1. MgB₂SeS₃ (space group Cm), +0.75% isotropic strain within the (100) plane: hybrid DFT (HSE06) lowest optical phonon at the zone centre (negative if imaginary) 93.01 cm⁻¹
2. anhydrite (anhydrous calcium sulfate) (space group Cmcm), (100) surface: DFT (r2SCAN) surface energy 0.35 J/m2
3. Mn2B (space group I4/mcm): PBEsol+DMFT largest lasting moment of a d shell in the paramagnet 0.354 μB, largest instantaneous moment of a d shell 1.976 μB
4. TiC(100) on In₅Cl₉(011̄2): r2SCAN+rVV10 with HSE06 band edges (remark: this method failed a lab check: a barrier's change between two metals on one substrate) electron barrier 0.86 eV, hole barrier 2.82 eV
5. interface of Ba0.5Sr0.5Hf0.75Ti0.25O3 with Pb0.5Ba0.5SnO3, coherently strained to (001)-oriented Pb0.5Ba0.5SnO3: a dielectric-dependent hybrid+SOC hole barrier from the first layer into the second -0.137 eV, calculated first layer's gap 4.578 eV, calculated second layer's gap 3.025 eV
6. GeSi₅ (space group P3m1), ε_[112̄0] = -2.4%, uniaxial: DFT (r2SCAN) volume 20.2 Å³/atom
7. cubic perovskite SrNbO₃: DFT (r2SCAN) permittivity at 633 nm (ε1) -1.6, permittivity at 633 nm (ε2) 0.31
8. Sr₃AlO₄F (space group I4/mcm), Ge incorporated on the Al sublattice (GeAl), 1/4 substitution: DFT (r2SCAN) lattice constant a 6.784 Å, lattice constant c 11.30 Å, mean distance from the doped site to its 4 nearest neighbours 1.908 Å, change in volume per atom 1.739 %
9. C₁₃H₁₅Cl₂NO (space group P2₁): r2SCAN+SOC valence spin splitting 0.00 meV, conduction spin splitting 0.00 meV
10. TiWMn (space group I4mm): DFT (r2SCAN) (remark: metallic, and in good metals electrons carry most of the heat) bulk over shear modulus 1.95, longitudinal sound speed 5.87 km/s, transverse sound speed 3.24 km/s, mean sound speed 3.61 km/s, Debye temperature 446 K, minimum lattice thermal conductivity 1.2 W/(m K)
11. Sr₂YPd₃Sb₄ (space group P4̄m2): r2SCAN+rVV10 resistivity times mean free path along worst axis 89.0 ×10⁻¹⁶ Ω m²
12. RbKGa₂Cl₈ (space group R3̄): r2SCAN+rVV10 energy above hull 6 meV/atom, cohesive energy 3.32 eV/atom, density 2.62 g/cm³
13. MoIr3Co2 (space group P-6m2): PET-OMat-S (machine-learned potential) shear modulus (Hill average) 133.8 GPa, Young's modulus (Hill average) 340.0 GPa, elastic constant C11 451.4 GPa, elastic constant C12 159.5 GPa, elastic constant C13 140.5 GPa, elastic constant C33 437.9 GPa
14. NaDySe₂ (space group R3̄m), Br incorporated on the Se sublattice (BrSe): r2SCAN+rVV10 with HSE06 band edges (remark: 4f levels left out) transition level above valence band (+1/0) 2.58 eV, transition level below conduction band (+1/0) 0.04 eV
15. Na₂AuInCl₆ (space group P1): r2SCAN+rVV10 field gradient Vzz (In) -6.31 ×10²¹ V/m², field gradient's asymmetry (In) 0.64, quadrupole coupling size (In) 118 MHz, highest NQR line (In) 18.9 MHz
16. rock-salt nickelous oxide, temperature: 300: Boltzmann equation in the hybrid HSE06 (remark: without scattering by spins) mean lattice thermal conductivity in HSE06 at 300 K 40.0 W/(m K), lattice thermal conductivity in its worst direction at 300 K by the Boltzmann equation in HSE06 40.03 W/(m K), ratio of the best direction's lattice thermal conductivity to the worst's at 300 K by the Boltzmann equation in HSE06 1.00; vs measured: thermal conductivity = 20 W/(m K) (ceramic, 300 K, 11.5% porosity)